Simulation summary

We ran HSE06 on the N(O)-N(O) complex in magnesium oxide [Fm3̄m] (remark: shallow levels aren't counted) and found that its lowest stable q is -2 e.

We ran HSE06 on V(B) in h-boron nitride [P6₃/mmc] (remark: v_B(-3) may not be converged; v_B can rearrange into a lower defect; shallow levels aren't counted) and found that its lowest stable q is -3 e.